First-principles data

- ZrNbGe [#139]: DFT (r2SCAN) distance to the convex hull 0.0 meV/atom, cohesive energy (E_coh) 6.11 eV atom⁻¹, electronic density of states at the Fermi level N(E_F) 0.45 per eV per atom, γ_band 3.15 mJ/(mol K²), D_calc 7.63 g/cm^3
- Mg3RhIn3 [P63/mmc]: DFT (r2SCAN) distance to the convex hull 42 meV/atom, cohesive energy (E_coh) 2.81 eV atom⁻¹, electronic density of states at the Fermi level N(E_F) 0.37 per eV per atom, γ_band 6.02 mJ/(mol K²), D_calc 5.95 g/cm^3
- Hf4RuRh3 [#123]: DFT (r2SCAN) distance to the convex hull 57 meV/atom, cohesive energy (E_coh) 6.88 eV atom⁻¹, electronic density of states at the Fermi level N(E_F) 0.78 per eV per atom, γ_band 14.64 mJ/(mol K²), D_calc 13.63 g/cm^3, E_form (SOC) -0.876 eV atom⁻¹
- HfMnGe2 [#55]: DFT (r2SCAN) distance to the convex hull 11 meV/atom, cohesive energy (E_coh) 4.80 eV atom⁻¹, electronic density of states at the Fermi level N(E_F) 0.38 per eV per atom, γ_band 3.56 mJ/(mol K²), D_calc 9.82 g/cm^3, E_form (SOC) -0.462 eV atom⁻¹
- Ba3TaNb4O15 [P4/mbm]: DFT (r2SCAN) distance to the convex hull 0.0 meV/atom, cohesive energy (E_coh) 6.74 eV atom⁻¹, electronic density of states at the Fermi level N(E_F) 0.08 per eV per atom, γ_band 4.4 mJ/(mol K²), D_calc 6.28 g/cm^3, E_form (SOC) -3.153 eV atom⁻¹
- Ti2W [#139], under biaxial strain of -3% in the (001) plane: PBEsol+DMFT electronic specific-heat coefficient γ 13.422 mJ/(mol K²)
- Y2Rh2Sn [#71]: DFT (r2SCAN) distance to the convex hull 20 meV/atom, cohesive energy (E_coh) 5.38 eV atom⁻¹, electronic density of states at the Fermi level N(E_F) 0.69 per eV per atom, γ_band 8.10 mJ/(mol K²), D_calc 7.85 g/cm^3, E_form (SOC) -0.898 eV atom⁻¹
- WCoGe [P-62m], (10-10) surface, 5.2 Å film: PBEsol+DMFT electronic specific-heat coefficient γ 20.979 mJ/(mol K²)
- Y5ScS6 [#12]: DFT (r2SCAN) distance to the convex hull 14 meV/atom, cohesive energy (E_coh) 5.76 eV atom⁻¹, electronic density of states at the Fermi level N(E_F) 0.46 per eV per atom, γ_band 13.1 mJ/(mol K²), D_calc 4.59 g/cm^3
- YNiAlGa [#36]: PBEsol+DMFT electronic specific-heat coefficient γ 3.780 mJ/(mol K²)
- ZrMoNi2Si4 [#99]: PBEsol+DMFT electronic specific-heat coefficient γ 15.144 mJ/(mol K²)
- Ba2Ca3Al5Sn [#187]: DFT (r2SCAN) distance to the convex hull 25 meV/atom, cohesive energy (E_coh) 3.31 eV atom⁻¹, electronic density of states at the Fermi level N(E_F) 0.26 per eV per atom, γ_band 6.8 mJ/(mol K²), D_calc 3.49 g/cm^3, E_form (SOC) -0.447 eV atom⁻¹